First-principles data

compound	space group	method	remark	result
Ra2AcBiO6	Fm-3m	HSE06	-	net magnetic moment 0.00 μB per formula unit
K9Ti9SbTe17	P3m1	r2SCAN	the magnetic order is undecided	magnetic moment per formula unit 8.00 μB
CrCu5	Cmmm	PBEsol	not the ground state	total spin moment per formula unit 3.65 μB
TiCr$_{2}$AlN$_{4}$	P3m1, trigonal	r2SCAN	the magnetic order is undecided	magnetic moment 0.00 μB/formula unit
NiCo$_{2}$Fe$_{2}$	I4mm, tetragonal	PBE	another spin order may be lower	magnetic moment 9.30 μB per formula unit
Cu2MnGeTe4	I-42m	r2SCAN	-	magnetic moment 0.00 μB per formula unit
Ti$_{2}$PtTe$_{4}$	P2$_{1}$/m, monoclinic	r2SCAN+rVV10	-	magnetic moment 0.00 μB/formula unit
Tl2HgSnTe4	I-42m	r2SCAN+rVV10	-	magnetic moment per formula unit 0.00 μB
olivine-type Mg$_{2}$SiS$_{4}$	Pnma, orthorhombic	HSE06	-	net magnetic moment 0.00 μB per formula unit
In$_{6}$Sr	P4/nbm, tetragonal	r2SCAN	-	net magnetic moment 0.00 μB per formula unit
Nb$_{2}$Ta$_{2}$Ti	I4/mmm, tetragonal	PBEsol	-	total spin moment 0.00 μB per formula unit
MoDyB$_{3}$	P2$_{1}$/m, monoclinic	PBE	4f moments left out	M$_{tot}$ per f.u. 0.00 μB